Calculated properties

We ran r²SCAN on LaVN2 (space group C2) (remark: metallic, and in good metals electrons carry most of the heat) and found that its B/G is 2.25, its longitudinal elastic wave velocity (v_l) is 6.00 km/s, its transverse elastic wave velocity v_t is 3.17 km/s, its mean sound velocity v_m is 3.55 km/s, its θ_Debye is 427 K and its minimal lattice thermal conductivity (k_min) is 1.1 W/mK.
We ran r²SCAN+SOC on Co3Ni7 (space group C2/m) and found that its spin magnetization is 1.18 T.
We ran r²SCAN on Ca2MgUS6 (space group P21/c) and found that its average Bader volume per Ca atom is 13.7 Å^3, its average Bader volume per Mg atom is 5.7 Å^3, its average Bader volume per U atom is 17.1 Å^3 and its average Bader volume per S atom is 29.2 Å^3.
We ran r²SCAN+rVV10 on amorphous Si40Al36La24 oxide (remark: a learned potential made the glass; this method failed its lab check; its conductivities tend to be low) and found that its Allen-Feldman thermal conductivity at 300 K is 0.781 W/mK and its 300 K thermal diffusivity is 0.379 mm²/s.